Computed values

TiAu2 [I4/mmm] by GGA-PBEsol => magnetic moment 0.28 μB per formula unit
MgV2Ni9 [P4/mmm] by r²SCAN => magnetic moment 0.00 μB per formula unit